CuAlS₂(110)/Si(100), lattice match 3 by r2SCAN+rVV10 -> work of separation 0.991 J/m², shortest distance across 2.21 Å, interface dipole -0.0281 eV
InP(110)/InAs(110) by r2SCAN+rVV10 -> work of separation 1.51 J/m², shortest distance across 2.56 Å, interface dipole 0.122 eV
I41/amd YSi2(001) on P31c Ge3N4(10-10) by r2SCAN+rVV10 (remark: this method failed a lab check: work of separation) -> work of separation 2.48 J/m²
R-3m RbSmSe2(10-14) on F-43m CdTe(110) by r2SCAN+rVV10 -> work of separation 0.38 J/m², shortest distance across 2.70 Å, interface dipole -0.77 eV
P4/nmm CaHBr(001) on Fd-3m Si(100), fit 2 by r2SCAN+rVV10 -> work of separation 0.256 J/m², shortest distance across 3.20 Å, interface dipole -0.199 eV
Ga₂AsP(001) [zincblende (100)]/SrS₂(112) by r2SCAN+rVV10 -> work of separation 0.95 J/m², shortest distance across 2.29 Å, interface dipole 1.36 eV
CrSb(0001)/Ca₂PI(0001) by r2SCAN+rVV10 (remark: this method failed a lab check: work of separation) -> work of separation 0.462 J/m²
Im-3m Cr(100) on Fd-3m Si(100) by r2SCAN+rVV10 (remark: this method failed a lab check: work of separation) -> work of separation 2.82 J/m²
Mo₂C(010)/TiO₂(101) [I4₁/amd] by r2SCAN+rVV10 (remark: this method failed a lab check: work of separation) -> work of separation 1.81 J/m²
PtS(101)/Sc₂O₃(100) by r2SCAN+rVV10 -> work of separation 1.09 J/m², shortest distance across 1.95 Å, interface dipole 0.51 eV
Ru₅Si₃(010)/Cu₂HgGeS₄(110) by r2SCAN+rVV10 (remark: this method failed a lab check: work of separation) -> work of separation 2.49 J/m²
Ba₂In₂O₅(100)/LiBr(100) by r2SCAN+rVV10 -> work of separation 0.51 J/m², shortest distance across 1.78 Å, interface dipole 0.31 eV
Ti₅Al₂C₃(0001)/Mg₄Nb₂O₉(0001) by r2SCAN+rVV10 (remark: this method failed a lab check: work of separation) -> work of separation 3.06 J/m²
InTe(111)/InS(100) by r2SCAN+rVV10 (remark: this method failed a lab check: work of separation) -> work of separation 0.48 J/m²
BiOBr(001)/t-ZrO₂(001) by r2SCAN+rVV10 -> work of separation 0.218 J/m², shortest distance across 3.05 Å, interface dipole -0.0698 eV
Ni(111)/TaN-terminated TaN(0001) (ε-TaN structure) stack by r2SCAN+rVV10 -> work of separation 2.77 J/m², work of adhesion (at most twice the metal's surface energy) 2.77 J/m², contact angle 83 degrees, spacing 1.92 Å
InGaSb₂(001) [zincblende (100)]/Ba₂PdF₆(100) by r2SCAN+rVV10 -> work of separation 1.08 J/m², shortest distance across 1.95 Å, interface dipole -0.48 eV
P-4m2 Ga2AsP(100) [zincblende (110)] on R3m KNO3(11-20) by r2SCAN+rVV10 -> work of separation 0.33 J/m², shortest distance across 2.15 Å, interface dipole 1.47 eV
RbF(100)/SrTiO₃(100) by r2SCAN+rVV10 -> work of separation 1.68 J/m², shortest distance across 2.09 Å, interface dipole -2.44 eV
Ni₃C(011̄2)/BiNbO₄(110) by r2SCAN+rVV10 (remark: this method failed a lab check: work of separation) -> work of separation 1.68 J/m²
P6/mmm NbB2(10-11) on I4/mmm In(101) by r2SCAN+rVV10 -> work of separation 1.69 J/m², shortest distance across 2.41 Å, contact potential 0.413 eV
GeS(100)/BiOI(001) by r2SCAN+rVV10 -> work of separation 0.259 J/m², shortest distance across 3.53 Å, interface dipole 0.0864 eV
I-43m Pd16S7(110) on P-6m2 WC(11-20) by r2SCAN+rVV10 -> work of separation 3.87 J/m², shortest distance across 2.03 Å, contact potential 0.196 eV
P-6m2 MoP(0001) on Fm-3m CeO2(111) by r2SCAN+rVV10 (remark: this method failed a lab check: work of separation) -> work of separation 2.67 J/m²